NiCoMnF6 in P42nm by r2SCAN+U => constant-volume heat capacity at 50 K 31.5 J/(mol K), constant-volume heat capacity at 100 K 90.9 J/(mol K), constant-volume heat capacity at 200 K 163.8 J/(mol K), constant-volume heat capacity at 298 K 191.7 J/(mol K), constant-volume heat capacity at 600 K 215.1 J/(mol K), constant-volume heat capacity at 1000 K 221.4 J/(mol K)
CsC₃N₃Se₃ in C2/c, monoclinic by r2SCAN+rVV10 => constant-volume heat capacity at 50 K 90 J/(mol K), constant-volume heat capacity at 100 K 134 J/(mol K), constant-volume heat capacity at 200 K 178 J/(mol K), constant-volume heat capacity at 298 K 198 J/(mol K), constant-volume heat capacity at 600 K 221 J/(mol K), constant-volume heat capacity at 1000 K 233 J/(mol K)